First-principles data

When Mo2W2S7Te (space group P3m1) is calculated with r²SCAN+D3(BJ), the electron effective mass is 0.42 m_e. When triclinic PuH2I3 (space group P-1, triclinic) is calculated with r²SCAN+rVV10, the electron effective mass is 8.20 m_e. We ran DFT-r2SCAN on KTbO2 (space group R-3m) and found that its electron effective mass is 0.67 m_e. We ran DFT-r2SCAN on Cs2Bi(CO3)2 (space group C2/m) and found that its electron effective mass is 39.00 m_e.